Ce(TeO₃)₂ (P2₁/c) by DFT-r2SCAN → mean Bader charge on cerium atoms 2.50 e, mean Bader charge on tellurium atoms 2.39 e, mean Bader charge on oxygen atoms -1.21 e
Bi₂ThO₄Se (P4/mmm) by DFT-r2SCAN → mean Bader charge on bismuth atoms 1.77 e, mean Bader charge on thorium atoms 2.79 e, mean Bader charge on oxygen atoms -1.32 e, mean Bader charge on selenium atoms -1.05 e
Ag₃BiF₆ (P2₁/c) by DFT-r2SCAN → mean Bader charge on silver atoms 0.78 e, mean Bader charge on bismuth atoms 2.22 e, mean Bader charge on fluorine atoms -0.76 e
SrFePtO₆ (P312) by DFT-r2SCAN → mean Bader charge on strontium atoms 1.71 e, mean Bader charge on iron atoms 1.95 e, mean Bader charge on platinum atoms 1.84 e, mean Bader charge on oxygen atoms -0.92 e
CuAg₁₂Au₅ (C2/m) by DFT-r2SCAN → mean Bader charge on copper atoms 0.20 e, mean Bader charge on silver atoms 0.12 e, mean Bader charge on gold atoms -0.32 e
YbFe₂Al₁₀ (Cmcm) by DFT-r2SCAN → mean Bader charge on ytterbium atoms 1.30 e, mean Bader charge on iron atoms -3.63 e, mean Bader charge on aluminum atoms 0.60 e
SrMoCoP₂ (I4̄m2) by DFT-r2SCAN → mean Bader charge on strontium atoms 1.44 e, mean Bader charge on molybdenum atoms 0.71 e, mean Bader charge on cobalt atoms 0.13 e, mean Bader charge on phosphorus atoms -1.14 e
K₂Pd₂NpS₄ (C2/m) by DFT-r2SCAN → mean Bader charge on potassium atoms 0.82 e, mean Bader charge on palladium atoms 0.15 e, mean Bader charge on neptunium atoms 1.96 e, mean Bader charge on sulfur atoms -0.97 e
CoCrO₃ (R3̄) by r2SCAN+U → mean Bader charge on cobalt atoms 1.53 e, mean Bader charge on chromium atoms 1.87 e, mean Bader charge on oxygen atoms -1.13 e
H₂BOF₃·H₂O (P2₁/c) by r2SCAN+rVV10 → mean Bader charge on hydrogen atoms 0.67 e, mean Bader charge on boron atoms 2.50 e, mean Bader charge on oxygen atoms -1.30 e, mean Bader charge on fluorine atoms -0.86 e
RbTl2CaCl5 (Immm) by r2SCAN+rVV10 → mean Bader charge on rubidium atoms 0.90 e, mean Bader charge on thallium atoms 0.75 e, mean Bader charge on calcium atoms 1.57 e, mean Bader charge on chlorine atoms -0.79 e
NaSeO2 (P2/c) by r2SCAN+rVV10 → mean Bader charge on sodium atoms 0.89 e, mean Bader charge on selenium atoms 1.44 e, mean Bader charge on oxygen atoms -1.16 e
PbFCl-type CaClF by DFT-r2SCAN → mean Bader charge on calcium atoms 1.66 e, mean Bader charge on chlorine atoms -0.82 e, mean Bader charge on fluorine atoms -0.85 e
Cs₄N₂Br₃ (C2/c) by r2SCAN+rVV10 → mean Bader charge on cesium atoms 0.83 e, mean Bader charge on nitrogen atoms -0.40 e, mean Bader charge on bromine atoms -0.84 e
Ca₃Mn₂W₂O₁₂ (P1) by r2SCAN+U → mean Bader charge on calcium atoms 1.61 e, mean Bader charge on manganese atoms 1.88 e, mean Bader charge on tungsten atoms 3.19 e, mean Bader charge on oxygen atoms -1.25 e
Sr5Mg4Ag (P4/mmm) by DFT-r2SCAN → mean Bader charge on strontium atoms 1.16 e, mean Bader charge on magnesium atoms -1.08 e, mean Bader charge on silver atoms -1.47 e
Bi₂Se (P3̄m1) by r2SCAN+rVV10 → mean Bader charge on bismuth atoms 0.40 e, mean Bader charge on selenium atoms -0.80 e
C₁₈H₂₀N₈O₂Pd (P1̄) by r2SCAN+rVV10 → mean Bader charge on palladium atoms 0.68 e, mean Bader charge on carbon atoms 0.47 e, mean Bader charge on oxygen atoms -1.17 e, mean Bader charge on nitrogen atoms -1.40 e, mean Bader charge on hydrogen atoms 0.22 e
CaYAgTe₃ (Cmcm) by r2SCAN+rVV10 → mean Bader charge on silver atoms -0.05 e, mean Bader charge on calcium atoms 1.50 e, mean Bader charge on yttrium atoms 1.86 e, mean Bader charge on tellurium atoms -1.10 e
CrPd5Sb (P4/mmm) by DFT-r2SCAN → mean Bader charge on chromium atoms 0.99 e, mean Bader charge on palladium atoms -0.33 e, mean Bader charge on antimony atoms 0.66 e
CaAtBr (C2/m) by r2SCAN+rVV10 → mean Bader charge on calcium atoms 1.53 e, mean Bader charge on astatine atoms -0.72 e, mean Bader charge on bromine atoms -0.80 e
Y3RhGa3Si2 (P-62m) by DFT-r2SCAN → mean Bader charge on yttrium atoms 1.60 e, mean Bader charge on rhodium atoms -1.32 e, mean Bader charge on gallium atoms -0.13 e, mean Bader charge on silicon atoms -1.54 e
SrNi₂Si₂N (I4/mmm) by DFT-r2SCAN → mean Bader charge on strontium atoms 1.45 e, mean Bader charge on nickel atoms -0.51 e, mean Bader charge on silicon atoms 0.94 e, mean Bader charge on nitrogen atoms -2.30 e
ScZr₅N₄ (C2/m) by DFT-r2SCAN → mean Bader charge on scandium atoms 1.75 e, mean Bader charge on zirconium atoms 1.22 e, mean Bader charge on nitrogen atoms -1.97 e
C₁₀H₁₀N₈Ni (P1̄) by r2SCAN+rVV10 → mean Bader charge on nickel atoms 1.24 e, mean Bader charge on carbon atoms 0.20 e, mean Bader charge on nitrogen atoms -0.51 e, mean Bader charge on hydrogen atoms 0.08 e
Cd2RuF8 (C2/m) by DFT-r2SCAN → mean Bader charge on cadmium atoms 1.55 e, mean Bader charge on ruthenium atoms 2.24 e, mean Bader charge on fluorine atoms -0.67 e
FeIr₆Ga (P4/mmm) by DFT-r2SCAN → mean Bader charge on iron atoms 0.93 e, mean Bader charge on iridium atoms -0.32 e, mean Bader charge on gallium atoms 0.98 e
KLiPuBr₅ (C2/c) by r2SCAN+U → mean Bader charge on potassium atoms 0.88 e, mean Bader charge on lithium atoms 0.90 e, mean Bader charge on plutonium atoms 1.96 e, mean Bader charge on bromine atoms -0.75 e
La₃RuGa₃Ge₂ (P6̄2m) by DFT-r2SCAN → mean Bader charge on lanthanum atoms 1.39 e, mean Bader charge on ruthenium atoms -1.05 e, mean Bader charge on gallium atoms -0.15 e, mean Bader charge on germanium atoms -1.35 e
Mg₁₄NiMnO₁₆ (Pmmm) by r2SCAN+U → mean Bader charge on magnesium atoms 1.74 e, mean Bader charge on nickel atoms 1.23 e, mean Bader charge on manganese atoms 1.47 e, mean Bader charge on oxygen atoms -1.70 e
C15 CeOs₂ by DFT-r2SCAN → mean Bader charge on cerium atoms 1.41 e, mean Bader charge on osmium atoms -0.70 e
FeCo₂Ga₄ (I4/mmm) by DFT-r2SCAN → mean Bader charge on iron atoms -0.12 e, mean Bader charge on cobalt atoms -0.30 e, mean Bader charge on gallium atoms 0.18 e